Simulation summary

r²SCAN gives As4 Hf2 Ni3 Pd1 Ti1 [Pm] an energy above hull of 19 meV/atom, a cohesive energy of 5.05 eV/atom, a states at Fermi level of 0.11 per eV per atom, an unenhanced Sommerfeld coefficient of 3.0 mJ/(mol K²), a density of 9.39 g/cm³ and a formation energy with spin-orbit coupling of -0.781 eV/atom. r²SCAN gives TaMo7 [Immm] an energy above hull of 3 meV/atom, a cohesive energy of 5.99 eV/atom, a states at Fermi level of 0.47 per eV per atom, an unenhanced Sommerfeld coefficient of 8.88 mJ/(mol K²), a density of 11.13 g/cm³ and a formation energy with spin-orbit coupling of -0.071 eV/atom.